With r2SCAN+rVV10, we obtain for NaNbO<sub>2</sub>F<sub>2</sub> (space group Cmc2<sub>1</sub>) (no spin) a formation energy per atom of -3.1 eV per atom. With DFT (PBEsol), we obtain for CaCd<sub>2</sub>P<sub>2</sub> (space group P-3m1) a formation energy per atom of -0.6 eV per atom. Calculations on Ag3VSe4 (space group I-43m) with DFT (PBEsol) yield a formation energy per atom of -0.1 eV per atom. With DFT (PBE), we obtain for CsAg<sub>2</sub>VS<sub>4</sub> (space group I-42m) a formation energy per atom of -0.6 eV per atom. With PET-OMAD-S (machine-learned potential), we obtain for Ru<sub>4</sub>Al<sub>3</sub>Si (space group Im-3m) a formation energy per atom of -0.7 eV per atom. Calculations on Cd<sub>4</sub>Br<sub>3</sub>Cl<sub>5</sub> (space group Pm) with HSEsol yield a formation energy per atom of -1.2 eV per atom. Calculations on Tl<sub>3</sub>InTe<sub>4</sub> (space group I-42m) with DFT (r2SCAN) yield a formation energy per atom of -0.4 eV per atom. Calculations on Li<sub>2</sub>MgCl<sub>4</sub> (space group Cmc2<sub>1</sub>) with DFT (PBEsol) yield a formation energy per atom of -1.8 eV per atom. Calculations on BaZnI<sub>4</sub> (space group I4<sub>1</sub>/a) with HSEsol yield a formation energy per atom of -1.3 eV per atom. With r2SCAN+D3(BJ), we obtain for a sheet of Sn2GeTe4Se2 a formation energy per atom of -0.1 eV per atom. Calculations on MoOs<sub>6</sub>Si (space group P-6m2) with DFT (r2SCAN) yield a formation energy per atom of 0.1 eV per atom. Calculations on UO<sub>3</sub>·H<sub>2</sub>O (space group Cc) (no spin) with r2SCAN+rVV10 yield a formation energy per atom of -2.3 eV per atom. In experiments on UO3(H2O) (phase not stated), the formation enthalpy is -375.4 kcal/mol (298 K). Calculations on CsNiO<sub>2</sub> (space group Cmce) with PBE+U yield a formation energy per atom of -1.1 eV per atom. Calculations on SnW<sub>3</sub>O<sub>8</sub> (space group Immm) with LAK (remark: doubtful: it includes the strain energy of another functional's geometry) yield a formation energy per atom of -2.0 eV per atom. Calculations on Tl<sub>2</sub>CaSe<sub>2</sub> (space group R-3m) with r2SCAN+rVV10 yield a formation energy per atom of -1.2 eV per atom. Calculations on NaZnAlAs<sub>2</sub> (space group I-4m2) with DFT (r2SCAN) yield a formation energy per atom of -0.5 eV per atom. Calculations on rutile zinc(II) fluoride with DFT (r2SCAN) yield a formation energy per atom of -2.6 eV per atom. In the lab, ZnF2 (P42/mnm) shows a formation enthalpy of -764.4 kJ/mol (298 K, fluorine bomb calorimetry). With DFT (PBE), we obtain for Pu<sub>3</sub>B<sub>2</sub> (space group Amm2) a formation energy per atom of -0.2 eV per atom. With r2SCAN+rVV10, we obtain for MnSbSe2I (space group C2/m) a formation energy per atom of -0.6 eV per atom. Calculations on B2 CuBe with r2SCAN+rVV10 yield a formation energy per atom of -0.1 eV per atom. Calculations on φ-AgIn<sub>2</sub> with MACE-MPA-0 (machine-learned potential) yield a formation energy per atom of 0.0 eV per atom. Calculations on ZnInGa<sub>2</sub>Sn (space group I4mm) with DFT (r2SCAN) yield a formation energy per atom of 0.1 eV per atom. With DFT (r2SCAN), we obtain for Co6RhPt (space group P-6m2) a formation energy per atom of 0.0 eV per atom. With DFT (PBE), we obtain for Rb<sub>2</sub>IrF<sub>6</sub> (space group P-3m1) a formation energy per atom of -2.2 eV per atom. Calculations on CaPd2As2 (space group I4/mmm) with revTPSS (remark: doubtful: it includes the strain energy of another functional's geometry) yield a formation energy per atom of -0.7 eV per atom. Calculations on HfSnS<sub>3</sub> (space group Pnma) with DFT (PBE) yield a formation energy per atom of -1.1 eV per atom. Calculations on magnesium germanium nitride (space group R-3m) with DFT (PBEsol) yield a formation energy per atom of -0.5 eV per atom. Calculations on LuHf<sub>2</sub>Ru<sub>3</sub>Si<sub>3</sub> (space group Amm2) with r2SCAN+rVV10 yield a formation energy per atom of -1.0 eV per atom. Calculations on Li<sub>6</sub>MgPb<sub>2</sub> (space group P3m1) with DFT (r2SCAN) yield a formation energy per atom of -0.4 eV per atom. Calculations on Au<sub>2</sub>AgSn (space group P-6m2) with MACE-MPA-0 (machine-learned potential) yield a formation energy per atom of 0.0 eV per atom. With PET-MAD-S 1.6 (machine-learned potential), we obtain for SnGeTe<sub>2</sub> (space group Pmn2<sub>1</sub>) (remark: doubtful: it includes the strain energy of another functional's geometry) a formation energy per atom of -0.1 eV per atom. With hybrid DFT (HSE06), we obtain for germanium(IV) oxide (space group Imma) a formation energy per atom of -1.6 eV per atom. Measurements on GeO2 (hexagonal, P3121) find a formation enthalpy of -551 kJ/mol (298 K).